First-principles data

When AlPSiS (P3m1) is calculated with r2SCAN+D3(BJ), the unit cell volume (Z = 1) is 84.46 Å³.
We ran r2SCAN+rVV10 on CuNb3Se6 (P-62m) and found that its cell volume (Z = 1) is 211.4 Å³.
We ran r2SCAN+U on NiGeF6 (P-31c) and found that its cell volume is 177.4 Å³ and its number of atoms in the cell is 16.
When CaRuO4 (P-1) is calculated with r2SCAN, the unit cell volume (Z = 2) is 153.2 Å³.
We ran r2SCAN on UPt4Sn (F-43m) and found that its volume of the conventional unit cell is 442.3 Å³ and its number of atoms in the cell is 24.
When Hf4RuAlC2 (P-6m2) is calculated with PBEsol, the unit cell volume (8 atoms) is 123.9 Å³ and the volume per atom is 15.48 Å³.
When Ba2Ag4InSi3 (P-4m2) is calculated with r2SCAN+rVV10+SOC, the cell volume V (Z = 1) is 226.5 Å³.
We ran mBEEF on CuInSiO4 (Imma) and found that its volume of the unit cell is 312.5 Å³ and its number of atoms in the cell is 28.
When Sr4Te3 (R-3m) is calculated with optB86b-vdW, the unit-cell volume (hexagonal axes, Z = 3) is 844.0 Å³.
We ran HSE06 on InGeTe2 (R-3m) and found that its unit cell volume (hexagonal axes) is 336.9 Å³ and its number of atoms in the cell is 12.
When Ti4AgAl3 (I4/mmm) is calculated with r2SCAN+D3(BJ)-ATM, the unit-cell volume (16 atoms) is 255.6 Å³ and the volume per atom is 15.98 Å³.
We ran MACE-MPA-0 (machine-learned potential) on lithium cyanide (LiCN) (Pmmn) and found that its cell volume is 67.84 Å³ and its number of formula units Z is 2.
When Ti (Im-3m) is calculated with LDA, the cell volume (2 atoms) is 31.79 Å³.
We ran LDA on Pt2Au (P-3m1) and found that its unit cell volume (Z = 1) is 46.22 Å³.
When LaY3Sb2Se2 (Pm) is calculated with vdW-DF2, the unit cell volume is 243.3 Å³ and the number of formula units Z is 1.
We ran r2SCAN on HoPtSi (Pnma) and found that its unit cell volume is 219.6 Å³ and its number of formula units Z is 4.
When CaMgIrSn (Cmc21) is calculated with r2SCAN, the conventional cell volume (16 atoms) is 349.6 Å³.
We ran r2SCAN on PbMg2O4 (P4_122) and found that its volume of the unit cell (Z = 4) is 342.7 Å³.
We ran PBEsol on Hg2STe (Pmc2_1) and found that its volume of the unit cell is 238.7 Å³, its number of formula units Z is 2 and its volume per atom is 29.83 Å³.
When CoNi3B2 (Fmm2) is calculated with PET-OMat-S (machine-learned potential), the unit cell volume is 208.5 Å³ and the number of formula units Z is 4.
We ran r2SCAN on RhPd2 (I4/mmm) and found that its unit-cell volume (6 atoms) is 88.44 Å³.
When BaCuBi (P6_3/mmc) is calculated with r2SCAN+rVV10, the conventional cell volume (6 atoms) is 181.5 Å³ and the volume per atom is 30.25 Å³.
When Bi2CdS3Cl2 (C2/m) is calculated with r2SCAN, the unit cell volume (Z = 2) is 397.3 Å³.
When Nb6FeSb2 (P-62m) is calculated with HISS, the unit-cell volume (Z = 1) is 159.5 Å³ and the volume per atom is 17.72 Å³.